First-principles data

Crystal & Space group & Case & Method & Remark & Result \\
\hline
amorphous Ca70Mg20La10 & - & - & r2SCAN & a learned potential made the glass & density 2.01 g/cm³ \\
NiScAlS₄ (nickel scandium aluminum sulfide) & Pnma & nonmagnetic calculation & r2SCAN+rVV10 & - & density 3.22 g/cm³; cohesive energy 4.85 eV/atom \\
amorphous Si70La13Zr10P7 oxide & - & - & r2SCAN+rVV10 & a learned potential made the glass & density 3.143 g/cm³; Young's modulus 60.445 GPa; mean coordination of the cations 4.482; mean bond length 1.841 Å; formation energy -3.090 eV/atom \\
La-Cu compound LaCu₃ & R3̄m & - & r2SCAN & - & density 7.345 g/cm³; mean distance to the nearest neighbour 2.577 Å; lattice constant a 4.200 Å; lattice constant c 14.63 Å; mean distance from the La site to its 14 nearest neighbours 3.229 Å \\
amorphous Se₆₃Sb₂₃Ge₁₄ & - & - & a learned potential & - & density 4.650 g/cm³; number density 31.848 atoms/nm³ \\
amorphous O₆₀Al₂₅Y₁₅ & - & - & r2SCAN+rVV10 & a learned potential made the glass & density 3.98 g/cm³ \\
Hf₃VSe₇Te & P3m1 & - & rev-vdW-DF2 & - & density 7.196 g/cm³; mean distance to the nearest neighbour 2.648 Å; lattice constant a 3.692 Å; lattice constant c 24.76 Å; mean distance from the V site to its 6 nearest neighbours 2.637 Å \\
SbB₃O₆ & R3 & - & r2SCAN & - & density 3.44 g/cm³; energy above competing phases 20 meV/atom; cohesive energy 6.08 eV/atom \\